First-principles data

Li2PbGeSeS3 (Cm, No. 8); MS0; unit cell volume 349.6 Å³; number of formula units Z 2
ScFe4Ni5Al2 (P4/mmm, No. 123); PBE; cell volume (12 atoms) 146.6 Å³
SnSSe (P3m1); PBE+D3(BJ); volume of the unit cell 216.2 Å³; number of formula units Z 3
ordered Si0.5Ge0.5 (Cm, No. 8); PBEsol; unit cell volume (16 atoms) 343.2 Å³; volume per atom 21.45 Å³